First-principles data

Task: estimate the DFT-HSE06 result for MgCd₂ZnSe₄ in No. 160.
Answer: conventional cell volume (hexagonal axes) 644.5 Å³ and number of atoms in the cell 24

Q: What does PET-OMat-S (machine-learned potential) give for Ti₂HfCN₂ in No. 156?
A: The conventional cell volume is 63.49 Å³ and the number of formula units Z is 1.

Task: estimate the HISS result for LuVN2 in P63/mmc.
Answer: cell volume (Z = 2) 83.63 Å³

Q: What does MACE-MPA-0 (machine-learned potential) give for Sc₂VFeO₆ in No. 14?
A: The unit-cell volume is 215.6 Å³ and the number of atoms in the cell is 20.

Q: What does SevenNet-0 (machine-learned potential) give for LaSc₂SbO₆ in No. 155?
A: The volume of the conventional unit cell (hexagonal axes) is 404.4 Å³, the number of atoms in the cell is 30 and the volume per atom is 13.48 Å³.

Task: estimate the DFT-r2SCAN result for Cs2Zn3Se4 in Ibam.
Answer: unit cell volume 1040 Å³ and number of atoms in the cell 36

Task: estimate the DFT-r2SCAN result for Sc₃Be₄Ge₄ in No. 164.
Answer: volume of the unit cell 172.3 Å³, number of atoms in the cell 11 and volume per atom 15.66 Å³

Task: estimate the PET-OMat-S (machine-learned potential) result for Pb₂Si₂Ge₃C in No. 42.
Answer: unit cell volume 753.3 Å³ and number of atoms in the cell 32

Task: estimate the DFT-PBE result for θ-CuGa2 in P4/mmm.
Answer: cell volume V 47.92 Å³, number of formula units Z 1 and volume per atom 15.97 Å³

Task: estimate the MEAM (force field) result for rock salt NbC in No. 225.
Answer: volume of the conventional unit cell 94.82 Å³ and number of atoms in the cell 8

Q: What does r²SCAN+D4 give for AlGeTe in No. 164?
A: The cell volume V is 340.9 Å³, the number of formula units Z is 4 and the volume per atom is 28.41 Å³.

Task: estimate the SevenNet-l3i5 (machine-learned potential) result for Li₃Zn in No. 194.
Answer: cell volume (Z = 2) 133.0 Å³ and volume per atom 16.63 Å³

Q: What does DFT-r2SCAN give for RuAl₂ in No. 139?
A: The volume of the unit cell (6 atoms) is 82.22 Å³.

Q: What does PET-OMat-S (machine-learned potential) give for Sc₂PN in No. 123?
A: The unit-cell volume is 61.76 Å³, the number of formula units Z is 1 and the volume per atom is 15.44 Å³.

Q: What does optB86b-vdW give for Ta2TiWSi4 in Pmm2?
A: The unit cell volume (Z = 1) is 123.0 Å³.

Q: What does DFT-r2SCAN give for fluorite-type SrCl2 in Fm-3m?
A: The unit cell volume (Z = 4) is 341.9 Å³.

Q: What does DFT-r2SCAN give for Sr₃Ga₂SnGe₃O₁₄ in No. 150?
A: The cell volume (23 atoms) is 311.9 Å³.

Task: estimate the DFT-r2SCAN result for VAu in P21/m.
Answer: cell volume (Z = 2) 62.14 Å³

Q: What does r²SCAN+D3(BJ) give for ZrSe2 in P21/c?
A: The conventional cell volume (Z = 4) is 278.7 Å³ and the volume per atom is 23.23 Å³.

Task: estimate the MEAM (force field) result for MnFeCoNi₅ in No. 25.
Answer: volume of the unit cell 90.14 Å³ and number of formula units Z 1

Q: What does DFT-r2SCAN give for Al₄TaNb₃O₁₆ in No. 3?
A: The volume of the unit cell is 231.8 Å³ and the number of formula units Z is 1.

Q: What does PET-OMat-S (machine-learned potential) give for TiGeO₄ in No. 18?
A: The unit cell volume (Z = 2) is 120.3 Å³.

Task: estimate the rVV10 result for MoWSe2Te2 in P3m1.
Answer: unit-cell volume 143.4 Å³, number of formula units Z 1 and volume per atom 23.91 Å³

Task: estimate the DFT-r2SCAN result for In4P2AsSb in P-4m2.
Answer: unit-cell volume 228.9 Å³ and number of atoms in the cell 8